First-principles data

Q: What does r2SCAN give for Ti2SrN3 [Immm, no. 71]?
A: The elastic shear modulus is 106 GPa, the E-modulus is 265 GPa, the Poisson ratio (ν) is 0.25, the theoretical density is 4.98 g/cc, the modulus of hydrostatic compression is 176 GPa and the universal anisotropy is 0.55.

Task: estimate the r2SCAN result for Sn2In3PtSc3 [P-62m, no. 189].
Answer: nearest-neighbour Pt–In distance 2.77 Å, nearest-neighbour In–Sn distance 2.86 Å and nearest-neighbour Sc–Pt distance 2.87 Å

Q: What does r2SCAN give for Mo2Hf4La [Cmmm, no. 65]?
A: The E_form is 0.00 eV per atom.

Task: estimate the r2SCAN+rVV10 result for SnOsZrMg [F-43m, no. 216].
Answer: magnetic moment per atom 0.00 μB/atom

Q: What does r2SCAN+rVV10 give for BiSnSr2N [P4/mmm, no. 123]?
A: The Sn 5s electron count per atom (filled states) is 1.6, the occupied Sn 5s band centre relative to EF is -6.75 eV, the Sn 5p electron count per atom (filled states) is 2.2, the occupied Sn 5p band centre relative to EF is -2.68 eV, the Bi 6s electron count per atom (filled states) is 1.8 and the occupied Bi 6s band centre relative to EF is -10.76 eV.

Q: What does r2SCAN+U give for U2Cs3Ge2O11 [P21/c, no. 14]?
A: The distance to the convex hull is 0.0 meV atom⁻¹ and the theoretical density is 5.74 g/cc.

Q: What does HSE06 give for potassium monophosphide (010) [P212121, no. 19] (K termination above P and K, from the bulk band edges)?
A: The VBM depth below vacuum is 2.10 eV.

Q: What does r2SCAN+rVV10 give for Cmcm zirconium disilicide (001)/P-3m1 SrMg2Sb2(10-11)?
A: The shortest film–substrate distance is 2.67 Å and the interface dipole Δ is 0.71 eV.